* orthorhombic perovskite lanthanum gallium oxide, oxygen diffusion via vacancies, ion charge: -2, path: the easiest that leads in all three directions: r²SCAN on a learned potential's paths energy barrier for 3D migration 0.39 eV
* ordered inverse spinel dizinc titanate, zinc diffusion via vacancies, ion charge: 2, path: the easiest that leads in all three directions: r²SCAN on a learned potential's paths energy barrier for 3D migration 1.72 eV
* CdI2-type hafnium(IV) sulfide, sulfur diffusion via vacancies, ion charge: -2, path: the easiest that leads in all three directions: r²SCAN+rVV10 on a learned potential's paths energy barrier for 3D migration 2.28 eV
* rutile tantalum(IV) oxide, oxygen diffusion via vacancies, path: the easiest that leads in all three directions: r²SCAN on a learned potential's paths energy barrier for 3D migration 1.36 eV
* Bi2SeS2 (space group #71), bismuth diffusion via vacancies, ion charge: 3, path: the easiest that leads in all three directions: r²SCAN+rVV10 on a learned potential's paths energy barrier for 3D migration 0.98 eV